First-principles data

Q: What does r2SCAN give for Y$_2$HfIr$_4$Ge$_3$ (P$\bar{4}$m2, no. 115)?
A: The density of electronic states at ε$_F$ is 0.41 per eV per atom.